First-principles data

| Formula | Space group | Theory | 450 nm reflectance [%] | 550 nm reflectance [%] | 633 nm reflectance [%] | 650 nm reflectance [%] |
|---|---|---|---|---|---|---|
| GaAu4Cu4 | I4/mmm | r2SCAN | 55 | 64 | 79 | 82 |
| Zn5Cu2Ba | Immm | r2SCAN | 70 | 76 | 76 | 76 |
| Ga5AuSc6 | Cmmm | r2SCAN | 51 | 55 | 55 | 55 |
| Sc3SiN | Pm-3m | r2SCAN | 35 | 28 | 44 | 48 |
| BaIr2In9 | P6/mmm | r2SCAN | 60 | 62 | 62 | 63 |
| Pt4MgBa2Ge3 | P-4m2 | r2SCAN | 41 | 52 | 49 | 51 |
| MgAu3Zn4 | Immm | r2SCAN | 72 | 76 | 81 | 82 |
| Nb2BSb | P63/mmc | r2SCAN | 47 | 49 | 50 | 50 |